Within SCAN+rVV10, a sheet of Mg2SeI2 (P-3m1) (1 layer) is found to have an energy of cleavage of 0.18 J/m². CsCl-type LiAg (in the AgZn lattice) was studied in AM05 (remark: without LO-TO splitting), where its highest phonon wavenumber at q = 0 (without LO–TO splitting) equals 339 1/cm. NbV3O10 (P-4m2) was studied in r2SCAN+rVV10, where its ΔE$_{f}$ equals -2.54 eV atom⁻¹. Ni$_{6}$MoNb (P-6m2, hexagonal) (m/n superlattice, m = 1, n = 1) was studied in DFT-PBEsol, where its density of states N(E) averaged over approximately E$_{F}$ ± 0.4 eV equals 0.800 states/eV per atom.